Simulation summary

We ran DFT (r2SCAN) on Ni3Pt2 (P21/m) and found that its Ni-3d N(EF) per eV per Ni atom is 0.75 and its Pt-5d N(EF) per eV per Pt atom is 0.58.
We ran DFT (r2SCAN) on intermetallic TiMoCrMn (F-43m, no. 216) and found that its Ti-3d N(EF) per eV per Ti atom is 0.46, its Mo-4d N(EF) per eV per Mo atom is 0.22, its Cr-3d N(EF) per eV per Cr atom is 0.74 and its Mn-3d N(EF) per eV per Mn atom is 0.48.
When intermetallic Y2ScPt2In3 (Amm2, no. 38) is calculated with DFT (r2SCAN), the Y-4d N(EF) per eV per Y atom is 0.69, the Sc-3d N(EF) per eV per Sc atom is 0.80, the Pt-5d N(EF) per eV per Pt atom is 0.13, the In-5s N(EF) per eV per In atom is 0.033 and the In-5p N(EF) per eV per In atom is 0.42.
When intermetallic PtCd4 (Im-3m, no. 229) is calculated with DFT (r2SCAN), the Pt-5d N(EF) per eV per Pt atom is 0.070 and the Cd-4d N(EF) per eV per Cd atom is 0.001.
We ran DFT (r2SCAN) on intermetallic MgNi2In4 (R-3m, no. 166) and found that its Ni-3d N(EF) per eV per Ni atom is 0.47, its In-5s N(EF) per eV per In atom is 0.063 and its In-5p N(EF) per eV per In atom is 0.43.
We ran DFT (r2SCAN) on TiNb5C6 (titanium niobium carbide) (C2/m, no. 12) and found that its Ti-3d N(EF) per eV per Ti atom is 0.51, its Nb-4d N(EF) per eV per Nb atom is 0.50 and its C-2p N(EF) per eV per C atom is 0.16.
When intermetallic MnRh3Pt (P21/m, no. 11) is calculated with DFT (r2SCAN), the Mn-3d N(EF) per eV per Mn atom is 0.45, the Rh-4d N(EF) per eV per Rh atom is 1.33 and the Pt-5d N(EF) per eV per Pt atom is 0.70.
When Ru2TiAl (P4/mmm) is calculated with DFT (r2SCAN), the Ru-4d N(EF) per eV per Ru atom is 0.63, the Ti-3d N(EF) per eV per Ti atom is 0.55 and the Al-3p N(EF) per eV per Al atom is 0.22.
We ran DFT (r2SCAN) on intermetallic LaMg4Rh2 (P42/mnm, no. 136) and found that its La-5d N(EF) per eV per La atom is 0.53, its La-4f N(EF) per eV per La atom is 0.062 and its Rh-4d N(EF) per eV per Rh atom is 0.24.
We ran DFT (r2SCAN) on intermetallic Er2Mg3Ru (P4/mmm, no. 123) and found that its Er-5d N(EF) per eV per Er atom is 0.43 and its Ru-4d N(EF) per eV per Ru atom is 0.35.
When Mn6O5F7 (P1, no. 1) is calculated with r²SCAN+U, the Mn-3d N(EF) per eV per Mn atom is 0.15, the O-2p N(EF) per eV per O atom is 0.088 and the F-2p N(EF) per eV per F atom is 0.019.
We ran DFT (r2SCAN) on Ti3C2Sb (P63/mmc, no. 194) and found that its Ti-3d N(EF) per eV per Ti atom is 0.60, its C-2p N(EF) per eV per C atom is 0.059, its Sb-5s N(EF) per eV per Sb atom is 0.028 and its Sb-5p N(EF) per eV per Sb atom is 0.37.
We ran DFT (r2SCAN) on intermetallic Sr4Pt2Cu (R-3m, no. 166) and found that its Sr-4d N(EF) per eV per Sr atom is 0.67, its Pt-5d N(EF) per eV per Pt atom is 0.13 and its Cu-3d N(EF) per eV per Cu atom is 0.019.
When intermetallic Ni2Cu3Zn2 (P-1, no. 2) is calculated with DFT (r2SCAN), the Ni-3d N(EF) per eV per Ni atom is 0.80, the Cu-3d N(EF) per eV per Cu atom is 0.11 and the Zn-3d N(EF) per eV per Zn atom is 0.010.
We ran DFT (r2SCAN) on La2YFeSn (P4/mmm) and found that its La-5d N(EF) per eV per La atom is 0.53, its La-4f N(EF) per eV per La atom is 0.12, its Y-4d N(EF) per eV per Y atom is 0.34, its Fe-3d N(EF) per eV per Fe atom is 0.58, its Sn-5s N(EF) per eV per Sn atom is 0.006 and its Sn-5p N(EF) per eV per Sn atom is 0.23.
When Fe2Sc2Ge2C (C2/m, no. 12) is calculated with DFT (r2SCAN), the Sc-3d N(EF) per eV per Sc atom is 0.42, the Fe-3d N(EF) per eV per Fe atom is 0.44, the Ge-4s N(EF) per eV per Ge atom is 0.012, the Ge-4p N(EF) per eV per Ge atom is 0.23 and the C-2p N(EF) per eV per C atom is 0.12.
When intermetallic ZrNb2Ga2 (P4/mbm, no. 127) is calculated with DFT (r2SCAN), the Zr-4d N(EF) per eV per Zr atom is 0.77, the Nb-4d N(EF) per eV per Nb atom is 0.93, the Ga-4s N(EF) per eV per Ga atom is 0.006 and the Ga-4p N(EF) per eV per Ga atom is 0.11.
When intermetallic Mn2Pt5Zn (Pbam, no. 55) is calculated with DFT (r2SCAN), the Mn-3d N(EF) per eV per Mn atom is 0.16, the Pt-5d N(EF) per eV per Pt atom is 0.43 and the Zn-3d N(EF) per eV per Zn atom is 0.008.
We ran DFT (r2SCAN) on intermetallic Ta3VW2 (P4/mmm, no. 123) and found that its Ta-5d N(EF) per eV per Ta atom is 0.71, its V-3d N(EF) per eV per V atom is 1.28 and its W-5d N(EF) per eV per W atom is 0.68.
We ran DFT (r2SCAN) on Hf4Ir7Si6 (Im-3m) and found that its Hf-5d N(EF) per eV per Hf atom is 0.31, its Ir-5d N(EF) per eV per Ir atom is 0.20 and its Si-3p N(EF) per eV per Si atom is 0.079.
When intermetallic HfCrAl4 (Pmma, no. 51) is calculated with DFT (r2SCAN), the Hf-5d N(EF) per eV per Hf atom is 0.45, the Cr-3d N(EF) per eV per Cr atom is 0.92 and the Al-3p N(EF) per eV per Al atom is 0.17.
We ran DFT (r2SCAN) on Y6P2NS3 (C2/m, no. 12) and found that its Y-4d N(EF) per eV per Y atom is 0.50, its P-3p N(EF) per eV per P atom is 0.079, its N-2p N(EF) per eV per N atom is 0.050 and its S-3p N(EF) per eV per S atom is 0.071.
We ran DFT (r2SCAN) on YPtZnGe2 (yttrium platinum zinc germanide) (I-4m2, no. 119) and found that its Y-4d N(EF) per eV per Y atom is 0.37, its Pt-5d N(EF) per eV per Pt atom is 0.15, its Zn-3d N(EF) per eV per Zn atom is 0.008, its Ge-4s N(EF) per eV per Ge atom is 0.025 and its Ge-4p N(EF) per eV per Ge atom is 0.16.
When intermetallic La2RhGa2 (C2/m, no. 12) is calculated with DFT (r2SCAN), the La-5d N(EF) per eV per La atom is 0.74, the La-4f N(EF) per eV per La atom is 0.10, the Rh-4d N(EF) per eV per Rh atom is 0.40, the Ga-4s N(EF) per eV per Ga atom is 0.039 and the Ga-4p N(EF) per eV per Ga atom is 0.60.